{"formula": "Pd2ZnAl8", "sg": "C2/m, no. 12", "xc": "r2SCAN meta-GGA", "orbital-resolved DOS at E_F for Pd 4d (eV⁻¹ per Pd atom)": 0.10, "orbital-resolved DOS at E_F for Zn 3d (eV⁻¹ per Zn atom)": 0.014, "orbital-resolved DOS at E_F for Al 3p (eV⁻¹ per Al atom)": 0.17}
{"formula": "NiGa", "sg": "P6/mmm, no. 191", "xc": "r2SCAN meta-GGA", "net transport spin polarization along the majority-spin direction [%]": 0.00, "lowest Drude plasma frequency in any crystal direction [eV]": 3.10, "largest principal value of the plasma frequency tensor [eV]": 8.67, "ρλ product [10⁻¹⁶ Ω m²]": 11.7, "resistivity times electron mean free path along the axis where the product is smallest [10⁻¹⁶ Ω m²]": 5.2, "ρ_0λ along the worst transport axis [10⁻¹⁶ Ω m²]": 30.8}
{"formula": "K2Na3P3O10", "sg": "C2/c, no. 15", "xc": "HSE06 hybrid DFT", "electronic dielectric constant": 2.21, "index of refraction (n)": 1.49, "n_max − n_min": 0.021, "R (below E_g)": 0.038, "clamped-ion polarisability [Å³ per formula unit]": 17.4}
{"formula": "HfZrCTe", "sg": "P63mc", "xc": "r2SCAN+SOC", "DOS within ~0.2 eV of E_F [states/eV per atom]": 0.220}